First-principles data

crystal  space group  case  method  remark  result
TlCrGeSe3  P21/m  -  r2SCAN+rVV10  -  Curie point temperature 69 K; MFA critical temperature Tc 211 K; Curie–Weiss θ 211 K; bandwidth of the spin-wave dispersion 56 meV
SrGa2O4  P2_1/c  electrons in the conduction band  HSE06 + SOC  -  Seebeck coefficient S at T = 900 K and doping concentration 1e+18 cm⁻³ -510 μV K⁻¹; Seebeck coefficient S at T = 900 K and doping concentration 1e+19 cm⁻³ -314 μV K⁻¹; Seebeck coefficient S at T = 900 K and doping concentration 1e+20 cm⁻³ -138 μV K⁻¹
Cr4PtGaS8  F-43m  -  GGA-PBEsol  -  min. optical phonon freq. at Γ (imag. as negative) 84.46 cm⁻¹
VZn5  P2/m  on the lattice of ZrZn5  r²SCAN  -  min. optical phonon freq. at Γ (imag. as negative) 91.78 cm⁻¹
Zn4Ta2O9  P-1  -  r²SCAN  -  per-atom electron population of the occupied Zn(3d) states 9.9; VBM-referenced center of mass of the occupied Zn 3d partial DOS -4.47 eV; per-atom electron population of the occupied Ta(5d) states 2.3; VBM-referenced center of mass of the occupied Ta 5d partial DOS -4.15 eV; per-atom electron population of the occupied O(2p) states 5.1; VBM-referenced center of mass of the occupied O 2p partial DOS -2.83 eV
ZrAsTe  Immm  -  r2SCAN+D4  -  magnetization M 0.00 μB per atom
CaRhGa4  Cmcm  -  r²SCAN  -  per-atom electron population of the occupied Rh(4d) states 8.4; Rh 4d-band center vs. EF (occupied states) -2.72 eV; per-atom electron population of the occupied Ga(4s) states 1.2; Ga 4s-band center vs. EF (occupied states) -6.16 eV; per-atom electron population of the occupied Ga(4p) states 2.1; Ga 4p-band center vs. EF (occupied states) -3.19 eV
Se4O9  R-3  -3% biaxial strain in the (0001) plane  r2SCAN+D3(BJ)  -  perpendicular strain ε⊥ along the (0001) normal 1.454 %
Zr4P3S  R-3m  tantalum substitutional on zirconium (Ta_Zr) (next to 6 P), 1 in 16  r²SCAN  doubtful: the cells may differ in a second way, such as a distortion that only some of them made, so their differences needn't come from the stated change  lattice constant a 3.725 Å; unit-cell edge length c 36.78 Å; per-atom volume change ΔV/V0 -0.737 %
Cd2FePuO6  R-3  -  r2SCAN+U  -  average Bader volume of Cd 15.0 Å^3; average Bader volume of Fe 7.5 Å^3; average Bader volume of Pu 14.4 Å^3; average Bader volume of O 12.6 Å^3
Ti4TaN5  R3m  (01-18) surface  r²SCAN  -  surface formation energy 1.81 J/m2
KCuS2  P4/mbm  -  HSE  -  calculated smallest direct gap 1.90 eV
amorphous As46S54  -  -  a learned potential  -  density 3.102 g/cc; total atom concentration 36.075 atoms/nm³; mean coordination number (MCN) 2.463
La3Cu2AmO8  P4mm  -  r²SCAN  -  formation energy from the elements -2.81 eV/atom
Ba4Sr5Ca4  I4/m  -  r²SCAN  -  E_hull 43 meV per atom; cohesive energy 1.93 eV/atom; density 2.66 g/cc
CoCu2Al2  R3m  indium substitutional on aluminum (In_Al) (next to 9 Al and 3 Co), 1 in 14  GGA-PBEsol  -  average DOS within approximately ±0.4 eV of the Fermi level 0.629 states/eV per atom; spin polarisation in the vicinity of the Fermi level -32.08 %; total spin moment per cell 6.717 μ_B; maximum site-projected spin moment 1.122 μ_B